First-principles data

BiIn2SbO8 (Cmmm) / r2SCAN / quadrupole coupling size (In): 106 MHz / highest NQR line (In): 16.1 MHz / field gradient Vzz (Sb): 11.4 ×10²¹ V/m² / field gradient's asymmetry (Sb): 0.93 / quadrupole coupling size (Sb): 149 MHz / highest NQR line (Sb): 39.9 MHz
tantalum cobalt boride TaCoB3 (Cmcm, orthorhombic) / r2SCAN / quadrupole coupling size (Co): 30.4 MHz / highest NQR line (Co): 6.43 MHz
K2CoPt2S4 (C2/m) / r2SCAN / quadrupole coupling size (Co): 103 MHz / highest NQR line (Co): 21.5 MHz / field gradient Vzz (S): 6.21 ×10²¹ V/m² / field gradient's asymmetry (S): 0.95 / quadrupole coupling size (S): 10.4 MHz / highest NQR line (S): 5.95 MHz
zirconium manganese silicide ZrMn6Si6 (P6/mmm, hexagonal) / r2SCAN / quadrupole coupling size (Mn): 47.8 MHz / highest NQR line (Mn): 14.0 MHz
Ta2Tc (I4/mmm) / r2SCAN / quadrupole coupling size (Tc): 1.63 MHz / highest NQR line (Tc): 0.272 MHz
NaBiWMoO8 (I-4) / r2SCAN / quadrupole coupling size (Bi): 23.4 MHz / highest NQR line (Bi): 3.89 MHz / field gradient Vzz (W): 5.81 ×10²¹ V/m² / field gradient's asymmetry (W): 0.00 / field gradient Vzz (Mo): 9.78 ×10²¹ V/m² / field gradient's asymmetry (Mo): 0.00
calcium ruthenium boride CaRuB4 (Cmmm, orthorhombic) / r2SCAN / quadrupole coupling size (Ru): 34.4 MHz / highest NQR line (Ru): 9.68 MHz
NaBiSi2O6 (C2/c) / r2SCAN / quadrupole coupling size (Bi): 326 MHz / highest NQR line (Bi): 50.6 MHz / field gradient Vzz (Si): -3.46 ×10²¹ V/m² / field gradient's asymmetry (Si): 0.46
Al3Cu2FeSc2Zr (Amm2, orthorhombic) / r2SCAN / quadrupole coupling size (Cu): 20.5 MHz / highest NQR line (Cu): 11.6 MHz
CsCuZn2Cl6 (C2/c) / r²SCAN+rVV10 / quadrupole coupling size (Cu): 39.5 MHz / highest NQR line (Cu): 20.4 MHz / field gradient Vzz (Zn): 4.22 ×10²¹ V/m² / field gradient's asymmetry (Zn): 0.95 / quadrupole coupling size (Zn): 12.4 MHz / highest NQR line (Zn): 3.32 MHz
Zr-Zn-Ga compound ZrZn11Ga (C2/m, monoclinic) / r2SCAN / quadrupole coupling size (Ga): 7.22 MHz / highest NQR line (Ga): 3.63 MHz
AsCsEuS3 (P21/c, monoclinic) / r²SCAN+rVV10 / quadrupole coupling size (Eu): 197 MHz / highest NQR line (Eu): 55.4 MHz / field gradient Vzz (As): -18.7 ×10²¹ V/m² / field gradient's asymmetry (As): 0.19 / quadrupole coupling size (As): 141 MHz / highest NQR line (As): 70.9 MHz
rubidium zinc antimonide Rb4ZnSb2 (R-3m, rhombohedral) / r²SCAN+rVV10 / quadrupole coupling size (Sb): 140 MHz / highest NQR line (Sb): 42.1 MHz
KUVCl6 (P-31c) / r²SCAN+U+rVV10 / quadrupole coupling size (V): 0.318 MHz / highest NQR line (V): 0.068 MHz / field gradient Vzz (Cl): -4.90 ×10²¹ V/m² / field gradient's asymmetry (Cl): 0.89 / quadrupole coupling size (Cl): 9.68 MHz / highest NQR line (Cl): 5.44 MHz
Zr-Ti-Ga compound ZrTi2Ga4 (I4/mmm, tetragonal) / r2SCAN / quadrupole coupling size (Ti): 22.7 MHz / highest NQR line (Ti): 4.87 MHz / field gradient Vzz (Ga): -6.09 ×10²¹ V/m² / field gradient's asymmetry (Ga): 0.61 / quadrupole coupling size (Ga): 25.2 MHz / highest NQR line (Ga): 13.3 MHz
Cl2FKMg (P4/mmm, tetragonal) / r2SCAN / quadrupole coupling size (Mg): 15.8 MHz / highest NQR line (Mg): 4.73 MHz / field gradient Vzz (Cl): 6.51 ×10²¹ V/m² / field gradient's asymmetry (Cl): 0.57 / quadrupole coupling size (Cl): 12.9 MHz / highest NQR line (Cl): 6.78 MHz